Calculated properties

r2SCAN+rVV10 predicts that Cu2MgSiTe4 (#121) has a CV at 50 K of 76.8 J/(mol K), a CV at 100 K of 133.6 J/(mol K), a CV at 200 K of 176.0 J/(mol K), a CV at 298 K of 188.0 J/(mol K), a CV at 600 K of 196.8 J/(mol K) and a CV at 1000 K of 198.4 J/(mol K).
DFT-r2SCAN gives SnSi2As4 (#111) a CV at 50 K of 49.0 J/(mol K), a CV at 100 K of 98.0 J/(mol K), a CV at 200 K of 143.5 J/(mol K), a CV at 298 K of 158.9 J/(mol K), a CV at 600 K of 170.1 J/(mol K) and a CV at 1000 K of 172.9 J/(mol K).
r2SCAN+U predicts that CrAsO4 (Imma) has a CV at 50 K of 10.8 J/(mol K), a CV at 100 K of 36.6 J/(mol K), a CV at 200 K of 78.6 J/(mol K), a CV at 298 K of 103.8 J/(mol K), a CV at 600 K of 133.8 J/(mol K) and a CV at 1000 K of 143.4 J/(mol K). Measurements on CrAsO4 (phase not stated) find a heat capacity of 119.1 J/(mol K) (298.15 K).
DFT-r2SCAN gives Sr2Cu(AsO4)2 (C2/m) a CV at 50 K of 57 J/(mol K), a CV at 100 K of 126 J/(mol K), a CV at 200 K of 204 J/(mol K), a CV at 298 K of 246 J/(mol K), a CV at 600 K of 296 J/(mol K) and a CV at 1000 K of 313 J/(mol K).
r2SCAN+U gives SrV2O(PO4)2 (#62) a CV at 50 K of 36 J/(mol K), a CV at 100 K of 95 J/(mol K), a CV at 200 K of 182 J/(mol K), a CV at 298 K of 235 J/(mol K), a CV at 600 K of 305 J/(mol K) and a CV at 1000 K of 332 J/(mol K).
DFT-r2SCAN predicts that Ba3Ga2Al3 (#194) has a CV at 50 K of 84.8 J/(mol K), a CV at 100 K of 144.8 J/(mol K), a CV at 200 K of 181.6 J/(mol K), a CV at 298 K of 191.2 J/(mol K), a CV at 600 K of 197.6 J/(mol K) and a CV at 1000 K of 198.4 J/(mol K).
DFT-r2SCAN gives SrBi2O3(TeO3) (#146) a CV at 50 K of 63 J/(mol K), a CV at 100 K of 123 J/(mol K), a CV at 200 K of 185 J/(mol K), a CV at 298 K of 212 J/(mol K), a CV at 600 K of 238 J/(mol K) and a CV at 1000 K of 245 J/(mol K).
DFT-r2SCAN predicts that KNaGeO3 (#33) has a CV at 50 K of 27.0 J/(mol K), a CV at 100 K of 64.2 J/(mol K), a CV at 200 K of 102.0 J/(mol K), a CV at 298 K of 120.0 J/(mol K), a CV at 600 K of 139.8 J/(mol K) and a CV at 1000 K of 145.8 J/(mol K).
r2SCAN+rVV10 predicts that VO(PO4) (#85) has a CV at 50 K of 11.9 J/(mol K), a CV at 100 K of 39.2 J/(mol K), a CV at 200 K of 84.7 J/(mol K), a CV at 298 K of 111.3 J/(mol K), a CV at 600 K of 149.8 J/(mol K) and a CV at 1000 K of 164.5 J/(mol K).
DFT-r2SCAN predicts that Y2Ag2SeS3 (#8) has a CV at 50 K of 71.2 J/(mol K), a CV at 100 K of 132.8 J/(mol K), a CV at 200 K of 176.8 J/(mol K), a CV at 298 K of 188.8 J/(mol K), a CV at 600 K of 196.8 J/(mol K) and a CV at 1000 K of 198.4 J/(mol K).
r2SCAN+rVV10 predicts that SnSe3 (P21/m) has a CV at 50 K of 52.4 J/(mol K), a CV at 100 K of 79.2 J/(mol K), a CV at 200 K of 92.8 J/(mol K), a CV at 298 K of 96.4 J/(mol K), a CV at 600 K of 98.8 J/(mol K) and a CV at 1000 K of 99.6 J/(mol K).
r2SCAN+rVV10 predicts that La2PdS3 (#15) has a CV at 50 K of 51.0 J/(mol K), a CV at 100 K of 94.8 J/(mol K), a CV at 200 K of 129.6 J/(mol K), a CV at 298 K of 139.8 J/(mol K), a CV at 600 K of 147.0 J/(mol K) and a CV at 1000 K of 148.8 J/(mol K).
DFT-r2SCAN gives Eu2PdSi3 (P6/mmm) a CV at 50 K of 46.8 J/(mol K), a CV at 100 K of 90.6 J/(mol K), a CV at 200 K of 125.4 J/(mol K), a CV at 298 K of 137.4 J/(mol K), a CV at 600 K of 146.4 J/(mol K) and a CV at 1000 K of 148.2 J/(mol K).
DFT-r2SCAN gives WCo3 (#59) a CV at 50 K of 17.2 J/(mol K), a CV at 100 K of 53.2 J/(mol K), a CV at 200 K of 83.6 J/(mol K), a CV at 298 K of 92.0 J/(mol K), a CV at 600 K of 97.6 J/(mol K) and a CV at 1000 K of 99.2 J/(mol K).
r2SCAN+rVV10 predicts that alpha-BeI2 (#72) has a CV at 50 K of 34.5 J/(mol K), a CV at 100 K of 47.1 J/(mol K), a CV at 200 K of 60.9 J/(mol K), a CV at 298 K of 67.2 J/(mol K), a CV at 600 K of 72.6 J/(mol K) and a CV at 1000 K of 74.1 J/(mol K). In the lab, BeI2 (phase not stated) shows a heat capacity of 68.9 J/(mol K) (298 K).
r2SCAN+rVV10 gives BaCa2Bi2 (#164) a CV at 50 K of 67.0 J/(mol K), a CV at 100 K of 101.0 J/(mol K), a CV at 200 K of 117.5 J/(mol K), a CV at 298 K of 121.5 J/(mol K), a CV at 600 K of 124.0 J/(mol K) and a CV at 1000 K of 124.5 J/(mol K).